Simulation summary

Q: What does hybrid DFT (HSE06) give for Ag3VSe2S2 (Cmm2)?
A: The theoretical least direct gap is 1.86 eV and the theoretical band gap with spin-orbit coupling is 1.58 eV.

Q: What does DFT (r2SCAN) give for In3GaN3Sb (Pm)?
A: The mean distance from the N site to its 4 nearest neighbours is 2.190 Å.

Task: estimate the DFT (r2SCAN) result for TaNb2In (Cmmm).
Answer: mean Bader charge (Ta) 0.03 e, mean Bader charge (Nb) 0.21 e and mean Bader charge (In) -0.44 e

Task: estimate the DFT (r2SCAN) result for Cd2SnSiAs4 (I-4).
Answer: bulk modulus 61 GPa

Q: What does DFT (r2SCAN) give for YZnGa2 (Cmcm)?
A: The states at the Fermi level per eV per atom of its element (Y 4d) is 0.62, the states at the Fermi level per eV per atom of its element (Zn 3d) is 0.016, the states at the Fermi level per eV per atom of its element (Ga 4s) is 0.061 and the states at the Fermi level per eV per atom of its element (Ga 4p) is 0.26.

Task: estimate the DFT (r2SCAN) result for Fe3CoB2 (Fmm2).
Answer: density 7.631 g/cm³, mean distance to the nearest neighbour 2.140 Å, lattice constant a 4.193 Å, lattice constant b 7.176 Å, lattice constant c 7.176 Å and mean distance from the Co site to its 15 nearest neighbours 2.489 Å

Q: What does r²SCAN+rVV10 give for LaSb3 (Pm-3m) (remark: metallic, and in good metals electrons carry most of the heat)?
A: The bulk over shear modulus is 3.91, the longitudinal sound speed is 3.38 km/s, the transverse sound speed is 1.48 km/s, the mean sound speed is 1.67 km/s, the Debye temperature is 164 K and the minimum lattice thermal conductivity is 0.38 W/(m K).

Task: estimate the DFT (r2SCAN) result for SrSn2 (P-3m1).
Answer: states at the Fermi level per eV per atom of its element (Sr 4d) 0.043, states at the Fermi level per eV per atom of its element (Sn 5s) 0.026 and states at the Fermi level per eV per atom of its element (Sn 5p) 0.060

Q: What does DFT (r2SCAN) give for YZn6Ga2 (P4/mmm)?
A: The states at the Fermi level is 0.21 per eV per atom.

Task: estimate the DFT (r2SCAN) result for RbK2GdV2O8 (P-3m1).
Answer: Curie Weiss temperature -1.7 K

Task: estimate the r²SCAN+rVV10 result for Tl3Bi3ZrSe8 (R-3m).
Answer: mean Bader charge (Tl) 0.58 e, mean Bader charge (Bi) 1.17 e, mean Bader charge (Zr) 2.05 e and mean Bader charge (Se) -0.91 e

Task: estimate the r²SCAN and r²SCAN+rVV10 result for SrIn2Se2S2 (Cccm).
Answer: electronic permittivity 5.66, ionic permittivity 4.52, refractive index 2.38, birefringence 0.371, reflectance below the gap 0.167 and electronic polarisability 27.8 Å³ per formula unit

Task: estimate the r²SCAN+rVV10 result for AlNbO4(110) [C2/m] deposited on MoTe2(0001) [P63/mmc].
Answer: work of separation 0.410 J/m², shortest distance across 2.97 Å and interface dipole 0.400 eV

Q: What does DFT-PBEsol give for the (110) Fe2Co3Pt5 surface (P4/mmm) (7.6 Å thick film)?
A: The work function is 5.16 eV.

Task: estimate the DFT (r2SCAN) result for Ti5CoSb2 (I4/mcm).
Answer: states at the Fermi level 0.94 per eV per atom

Task: estimate the MS0 result for RaCrSeO6 (P312) (P = 6 GPa).
Answer: density of states within about 0.2 eV of the Fermi level 0.454 states/eV per atom, spin polarisation near the Fermi level 100 % and largest spin moment on one atom 2.036 μB

Task: estimate the DFT (r2SCAN) result for the (111) Co2AlB2 surface (Cmmm) (outermost layer B, subsurface Co).
Answer: tensile surface stress averaged over directions 5.0 N/m

Task: estimate the DFT (r2SCAN) result for La2Au3Zn5 (Ibam).
Answer: field gradient Vzz (La) 4.98 ×10²¹ V/m², quadrupole coupling size (La) 24.8 MHz and highest NQR line (La) 5.32 MHz

Task: estimate the r²SCAN with HSE06 band edges result for W on Nb's site in Sr4AlNbO8 (P21/c).
Answer: unpaired electrons (charge +1) 0.00 and unpaired electrons (charge 0) 1

Q: What does DFT (r2SCAN) give for NiPdIO6 (P42nm)?
A: The volume is 11.0 Å³/atom.

Q: What does DFT (r2SCAN) give for La2MnGa10 (I4/mmm)?
A: The density is 6.75 g/cm³, the cohesive energy is 3.50 eV/atom and the states at Fermi level is 0.281 per eV per atom.

Task: estimate the r²SCAN+rVV10 result for Pt(100) [Fm-3m] deposited on GdSb(100) [Fm-3m].
Answer: work of separation 3.33 J/m², shortest distance across 2.64 Å and contact potential 1.71 eV

Q: What does r²SCAN+rVV10 shifted to the HSE06 gap give for Cs2SrMgAs2 (P-4m2)?
A: The refractive index at 589 nm (across c) is 3.01 and the refractive index at 589 nm (along c) is 2.97.

Task: estimate the DFT (r2SCAN) result for perovskite potassium copper trifluoride (I4/mcm) (evaluated at temperature T = 300 K).
Answer: lattice thermal conductivity within one 100 nm grain (a) 1.6 W/(m K), lattice thermal conductivity within one 100 nm grain (b) 1.6 W/(m K) and lattice thermal conductivity within one 100 nm grain (c) 2.4 W/(m K)